At the r²SCAN with spin–orbit coupling level, electron transport in Li₃AuS₂ in Ibam shows a Seebeck coefficient at 300 K (doping 1e+18 per cm³) of -441 μV/K, a Seebeck coefficient at 300 K (doping 1e+19 per cm³) of -248 μV/K, a Seebeck coefficient at 300 K (doping 1e+20 per cm³) of -90 μV/K and a Seebeck coefficient at 300 K (doping 1e+21 per cm³) of -16 μV/K.
According to r²SCAN with spin–orbit coupling, positive charge carriers (holes) in Ba₂BiInO₆ in Fm3̄m (remark: The undoped crystal's own electrons and holes change the coefficient by 10 μV/K or more up to 10¹⁹ per cm³ at 300 K, up to 10²⁰ at 600 K and up to 10²¹ at 900 K, and the second set's often at heavier doping and lower temperature too. Those values, of which some even have their sign reversed, hang on the gap, and on giving electrons and holes the same relaxation time. r2SCAN usually makes a gap too narrow. HSE06 gives these bands a gap of 0.89 eV) has a Seebeck coefficient at 300 K (doping 1e+18 per cm³) of -116 μV/K, a Seebeck coefficient at 300 K (doping 1e+19 per cm³) of 181 μV/K, a Seebeck coefficient at 300 K (doping 1e+20 per cm³) of 346 μV/K and a Seebeck coefficient at 300 K (doping 1e+21 per cm³) of 171 μV/K.
According to r²SCAN with spin–orbit coupling, electron transport in carbon (C) in Fd3̄m has a Seebeck coefficient at 300 K (doping 1e+18 per cm³) of -556 μV/K, a Seebeck coefficient at 300 K (doping 1e+19 per cm³) of -359 μV/K, a Seebeck coefficient at 300 K (doping 1e+20 per cm³) of -173 μV/K and a Seebeck coefficient at 300 K (doping 1e+21 per cm³) of -49 μV/K.
At the HSE06 with spin–orbit coupling level, positive charge carriers (holes) in Sr₃Ca₃As₄P₂ in P6̄2m shows a Seebeck coefficient at 300 K (doping 1e+18 per cm³) of 411 μV/K, a Seebeck coefficient at 300 K (doping 1e+19 per cm³) of 221 μV/K, a Seebeck coefficient at 300 K (doping 1e+20 per cm³) of 84 μV/K and a Seebeck coefficient at 300 K (doping 1e+21 per cm³) of 29 μV/K.
At the r²SCAN with spin–orbit coupling level, positive charge carriers (holes) in SrZn₂Sb₂ in P3̄m1 (remark: The undoped crystal's own electrons and holes change the coefficient by 10 μV/K or more up to 10²⁰ per cm³ at 300 K, up to 10²⁰ at 600 K and up to 10²⁰ at 900 K, and the second set's often at heavier doping and lower temperature too. Those values, of which some even have their sign reversed, hang on the overlap, and on giving electrons and holes the same relaxation time. r2SCAN can close a real gap. HSE06 gives these bands a gap of 0.13 eV) shows a Seebeck coefficient at 300 K (doping 1e+18 per cm³) of -34 μV/K, a Seebeck coefficient at 300 K (doping 1e+19 per cm³) of -23 μV/K, a Seebeck coefficient at 300 K (doping 1e+20 per cm³) of 50 μV/K and a Seebeck coefficient at 300 K (doping 1e+21 per cm³) of 17 μV/K.
According to r²SCAN with spin–orbit coupling, positive charge carriers (holes) in Mg₂Ga₂S₅ in P3̄m1 has a Seebeck coefficient at 300 K (doping 1e+18 per cm³) of 623 μV/K, a Seebeck coefficient at 300 K (doping 1e+19 per cm³) of 427 μV/K, a Seebeck coefficient at 300 K (doping 1e+20 per cm³) of 244 μV/K and a Seebeck coefficient at 300 K (doping 1e+21 per cm³) of 63 μV/K.
At the r²SCAN with spin–orbit coupling level, positive charge carriers (holes) in Cu₂MgGeSe₄ in I4̄2m (remark: The undoped crystal's own electrons and holes change the coefficient by 10 μV/K or more up to 10¹⁸ per cm³ at 600 K and up to 10¹⁹ at 900 K, and the second set's often at heavier doping and lower temperature too. Those values, of which some even have their sign reversed, hang on the gap, and on giving electrons and holes the same relaxation time. r2SCAN usually makes a gap too narrow. HSE06 gives these bands a gap of 1.15 eV) shows a Seebeck coefficient at 300 K (doping 1e+18 per cm³) of 533 μV/K, a Seebeck coefficient at 300 K (doping 1e+19 per cm³) of 340 μV/K, a Seebeck coefficient at 300 K (doping 1e+20 per cm³) of 173 μV/K and a Seebeck coefficient at 300 K (doping 1e+21 per cm³) of 71 μV/K.
According to r²SCAN with spin–orbit coupling, electron transport in Ba₃SiS₅ in Pnma has a Seebeck coefficient at 300 K (doping 1e+18 per cm³) of -522 μV/K, a Seebeck coefficient at 300 K (doping 1e+19 per cm³) of -331 μV/K, a Seebeck coefficient at 300 K (doping 1e+20 per cm³) of -178 μV/K and a Seebeck coefficient at 300 K (doping 1e+21 per cm³) of -68 μV/K.
At the HSE06 with spin–orbit coupling level, electron transport in La₂BiO₅ in P2₁/c shows a Seebeck coefficient at 300 K (doping 1e+18 per cm³) of -37 μV/K, a Seebeck coefficient at 300 K (doping 1e+19 per cm³) of -204 μV/K, a Seebeck coefficient at 300 K (doping 1e+20 per cm³) of -165 μV/K and a Seebeck coefficient at 300 K (doping 1e+21 per cm³) of -32 μV/K.
At the r²SCAN with spin–orbit coupling level, electrons in C5H4Cl2Cu3N3 in P21/m (remark: The undoped crystal's own electrons and holes change the coefficient by 10 μV/K or more up to 10¹⁸ per cm³ at 600 K and up to 10¹⁹ at 900 K, and the second set's often at heavier doping and lower temperature too. Those values hang on the gap, and on giving electrons and holes the same relaxation time. r2SCAN usually makes a gap too narrow. HSE06 gives these bands a gap of 2.11 eV) shows a Seebeck coefficient at 300 K (doping 1e+18 per cm³) of -638 μV/K, a Seebeck coefficient at 300 K (doping 1e+19 per cm³) of -440 μV/K, a Seebeck coefficient at 300 K (doping 1e+20 per cm³) of -245 μV/K and a Seebeck coefficient at 300 K (doping 1e+21 per cm³) of -73 μV/K.
According to r²SCAN with spin–orbit coupling, electron transport in ZrCoP in Pnma (remark: The undoped crystal's own electrons and holes change the coefficient by 10 μV/K or more up to 10²⁰ per cm³ at 300 K, up to 10²¹ at 600 K and up to 10²¹ at 900 K, and the second set's often at heavier doping and lower temperature too. Those values hang on the overlap, and on giving electrons and holes the same relaxation time. r2SCAN can close a real gap. HSE06 gives these bands no gap) has a Seebeck coefficient at 300 K (doping 1e+18 per cm³) of -18 μV/K, a Seebeck coefficient at 300 K (doping 1e+19 per cm³) of -19 μV/K, a Seebeck coefficient at 300 K (doping 1e+20 per cm³) of -25 μV/K and a Seebeck coefficient at 300 K (doping 1e+21 per cm³) of -30 μV/K.
According to HSE06 with spin–orbit coupling, electron transport in Si₂BP in I4̄2d has a Seebeck coefficient at 300 K (doping 1e+18 per cm³) of -443 μV/K, a Seebeck coefficient at 300 K (doping 1e+19 per cm³) of -254 μV/K, a Seebeck coefficient at 300 K (doping 1e+20 per cm³) of -105 μV/K and a Seebeck coefficient at 300 K (doping 1e+21 per cm³) of -26 μV/K.